Calculated properties

When monoclinic Na3B3O4(OH)4 [Cc] is calculated with r2SCAN, the shear modulus is 21.7 GPa, the Young's modulus is 56.7 GPa, the Poisson ratio is 0.30, the density is 2.29 g/cm³, the hydrostatic bulk modulus is 45.7 GPa and the universal anisotropy index is 0.96.
When tetragonal SrPdCuSb2 [P4/nmm] is calculated with r2SCAN, the shear modulus is 21.1 GPa, the Young's modulus is 57.9 GPa, the Poisson ratio is 0.37, the density is 7.23 g/cm³ and the hydrostatic bulk modulus is 73.6 GPa.
When monoclinic Ba2Zn2P2O [C2/m] is calculated with r2SCAN, the shear modulus is 36.5 GPa, the Young's modulus is 91.4 GPa, the Poisson ratio is 0.25, the density is 5.33 g/cm³, the hydrostatic bulk modulus is 60.4 GPa and the universal anisotropy index is 0.40.
When orthorhombic C2H3N3O5SZn2 [Pnma] is calculated with r2SCAN+rVV10, the shear modulus is 21.1 GPa, the Young's modulus is 56.2 GPa, the Poisson ratio is 0.33, the density is 3.07 g/cm³, the hydrostatic bulk modulus is 54.0 GPa and the universal anisotropy index is 0.92.
We ran r2SCAN on hexagonal Hg3AsS4Br [P6_3mc] and found that its shear modulus is 13.6 GPa, its Young's modulus is 34.9 GPa, its Poisson ratio is 0.28, its density is 6.26 g/cm³, its hydrostatic bulk modulus is 20.8 GPa and its universal anisotropy index is 1.8.
In experiments on SnSe2 (trigonal, P-3m1), the density is 6.01 g/cm³. We ran r2SCAN+rVV10 on rhombohedral tin(IV) selenide (SnSe2) [R-3m] and found that its shear modulus is 18.3 GPa, its Young's modulus is 45.8 GPa, its Poisson ratio is 0.25, its density is 5.72 g/cm³, its hydrostatic bulk modulus is 23.1 GPa and its universal anisotropy index is 5.7.
We ran r2SCAN on tetragonal strontium nickel tungstate and found that its shear modulus is 60 GPa and its Young's modulus is 159 GPa.
When monoclinic Mn2Pt4Zn3 [C2/m] is calculated with r2SCAN, the shear modulus is 57.4 GPa, the Young's modulus is 155 GPa, the Poisson ratio is 0.35, the density is 13.9 g/cm³, the hydrostatic bulk modulus is 172 GPa and the universal anisotropy index is 0.87.
We ran r2SCAN on monoclinic Mg2TeO5 [C2/c] and found that its shear modulus is 74.7 GPa, its Young's modulus is 190 GPa, its Poisson ratio is 0.27, its density is 4.80 g/cm³, its hydrostatic bulk modulus is 139 GPa and its universal anisotropy index is 0.49.
When paramontroseite vanadium dioxide is calculated with r2SCAN, the shear modulus is 60 GPa and the Young's modulus is 146 GPa.
When hexagonal Mg3PdAu2Ga3 [P-62m] is calculated with r2SCAN, the shear modulus is 34.5 GPa, the Young's modulus is 91.8 GPa, the Poisson ratio is 0.33, the density is 8.43 g/cm³, the hydrostatic bulk modulus is 83.9 GPa and the universal anisotropy index is 0.95.
We ran r2SCAN on tetragonal Sc4SiS3 [I4/mmm] and found that its shear modulus is 67 GPa and its Young's modulus is 163 GPa.
We ran r2SCAN+rVV10 on monoclinic Bi3Se4 [C2/m] and found that its shear modulus is 9.2 GPa, its Young's modulus is 25.8 GPa, its Poisson ratio is 0.40, its density is 7.25 g/cm³, its hydrostatic bulk modulus is 41.0 GPa and its universal anisotropy index is 0.37.
When monoclinic CoGeS [P2_1/c] is calculated with r2SCAN, the shear modulus is 103 GPa, the Young's modulus is 247 GPa, the Poisson ratio is 0.20, the density is 6.34 g/cm³, the hydrostatic bulk modulus is 138 GPa and the universal anisotropy index is 0.50.
We ran r2SCAN+rVV10 on monoclinic germanium monosulfide (GeS) [P2_1/m] and found that its shear modulus is 27 GPa and its Young's modulus is 64 GPa.
We ran r2SCAN on TaNb3V8 [P3m1] and found that its shear modulus is 46.3 GPa, its Young's modulus is 129 GPa, its Poisson ratio is 0.39, its density is 7.98 g/cm³, its hydrostatic bulk modulus is 200 GPa and its universal anisotropy index is 0.07.
When tetragonal YPd2Au4 [I4/mmm] is calculated with r2SCAN, the shear modulus is 35.2 GPa, the Young's modulus is 97.4 GPa, the Poisson ratio is 0.39, the density is 14 g/cm³, the hydrostatic bulk modulus is 142 GPa and the universal anisotropy index is 1.1.
When triclinic Fe2AlVO6 [P1] is calculated with r2SCAN+U, the shear modulus is 83 GPa and the Young's modulus is 218 GPa.
When monoclinic C15H13NO [Cc] is calculated with r2SCAN+rVV10, the shear modulus is 5.9 GPa, the Young's modulus is 15.3 GPa, the Poisson ratio is 0.30, the density is 1.38 g/cm³, the hydrostatic bulk modulus is 11.9 GPa and the universal anisotropy index is 3.3.
When tetragonal ScZrPd6 [P4/mmm] is calculated with r2SCAN, the shear modulus is 81.9 GPa, the Young's modulus is 212 GPa, the Poisson ratio is 0.30, the density is 10.2 g/cm³, the hydrostatic bulk modulus is 173 GPa and the universal anisotropy index is 0.30.
When orthorhombic Mg6GaGe2 [Immm] is calculated with r2SCAN+rVV10, the shear modulus is 40 GPa and the Young's modulus is 95 GPa.
We ran r2SCAN on tetragonal Mg4TiRh5 [P4/mmm] and found that its shear modulus is 71.2 GPa, its Young's modulus is 183 GPa, its Poisson ratio is 0.28, its density is 7.44 g/cm³, its hydrostatic bulk modulus is 141 GPa and its universal anisotropy index is 0.08.
When rhombohedral W3Si2O13 [R-3] is calculated with r2SCAN, the shear modulus is 44 GPa and the Young's modulus is 100 GPa.
We ran r2SCAN+rVV10 on orthorhombic LiHgI3 [Cmc2_1] and found that its shear modulus is 6 GPa and its Young's modulus is 17 GPa.